* TaW3 (Fm-3m), (111) surface, ending in half a plane of Ta over W: DFT (r2SCAN) E_vac − EF 3.94 eV
* C4H14MgN2O10P2 (P2_1): r²SCAN+rVV10 shifted to the HSE06 gap long-wavelength refractive index 1.59, electronic part of the relative permittivity (εel) 2.53, refractive index at a wavelength of 589 nm 1.60, zero-frequency electronic birefringence Δn(0) 0.098, birefringence value (Δn) at λ = 589 nm 0.104, reciprocal dispersive power 67
* LaY2RhPd2Sn3 (Amm2): WC reflectance at 589 nm 48.05 %, refractive index at a wavelength of 589 nm 3.670, optical constant k at λ = 589 nm 2.539, refractive index at a wavelength of 193 nm 1.206, optical constant k at λ = 193 nm 1.958
* TiRhPtCu (Pmmm): DFT (r2SCAN) density of states at the Fermi level with spin-orbit coupling 0.17 per eV per atom, cohesion energy calculated with SO coupling 5.45 eV atom⁻¹
* RbNb3VCl11 (Pnma): r²SCAN+U mean atoms-in-molecules (AIM) charge on Rb 0.90 e, mean atoms-in-molecules (AIM) charge on Nb 1.62 e, mean atoms-in-molecules (AIM) charge on V 1.44 e, mean atoms-in-molecules (AIM) charge on Cl -0.65 e
* ZrTi3N2 (Imma): DFT (r2SCAN) near-Fermi-level density of states (DOS, window half-width ≈ 0.4 eV) 0.486 states/eV per atom
* bilayer LiInI4O12: r²SCAN+rVV10 (remark: this method failed a lab check: normal stiffness) normal stiffness 121.8 GPa/nm
* KLiS (P4/nmm), for T = 300 K: DFT (r2SCAN) phononic part of the thermal conductivity 3.3 W m-1 K-1, isotope-pure lattice thermal conductivity (LTC) 3.4 W m-1 K-1, κL at 100 nm grain size 2.5 W m-1 K-1, lattice component of thermal diffusivity 1.9 mm²/s, volumetric heat capacity at constant volume 1.74 MJ/(m³ K), heat-capacity-weighted relative anharmonic linewidth (% of phonon frequency) 3.2
* orthorhombic barium indate, barium-site vacancy: r²SCAN with HSE06 band edges (remark: further charges may be stable) no. of unpaired electrons for defect charge -1 1, no. of unpaired electrons for defect charge -2 0.00
* YZr7 (Fm-3m): DFT (r2SCAN) Y–Zr nearest-neighbor distance 3.24 Å, NN Zr–Zr separation 3.24 Å
* DyNiSb (F-43m), at 300 K: DFT (r2SCAN) frequency at which the normalised accumulated lattice thermal conductivity for 100 nm crystallites reaches 50% 87 cm⁻¹, frequency at which the normalised accumulated lattice thermal conductivity for 100 nm crystallites reaches 90% 146 cm⁻¹
* MgWSiO6 (P312): DFT (r2SCAN) modulus of rigidity 177 GPa, modulus of elasticity 433 GPa
* CaAu3Zn2 (Cmcm): DFT (r2SCAN) imaginary dielectric function ε2 (interband only) at 3 eV 7.0, imaginary dielectric function ε2 (interband only) at 5 eV 5.5
* NaPbB5O9 (P21/c), B vacancy, site 4e at 0.41 0.56 0.13: r²SCAN with HSE06 band edges no. of unpaired electrons for defect charge +2 1, no. of unpaired electrons for defect charge +1 0.00, no. of unpaired electrons for defect charge 0 1, no. of unpaired electrons for defect charge -1 0.00, no. of unpaired electrons for defect charge -3 0.00
* Cu0.875Ag0.125GaSe2 (I-42d), chemically disordered alloy: DFT (r2SCAN) energy of mixing 4.7 meV per atom, regular-solution coefficient of the mixing energy 0.171 eV per shared site, mass per unit volume 5.55 g cm⁻³, (V − V_Vegard)/V_Vegard 0.0 %
* Mn2FeSi (F-43m): PBEsol+DMFT at 600 K with a fixed double counting, paramagnetic calculated paramagnetic-phase band gap from dynamical mean-field theory 0.0 eV, largest instantaneous local magnetic moment along one axis from DMFT 2.90 Bohr magnetons, long-time μ_loc (DMFT) 2.51 Bohr magnetons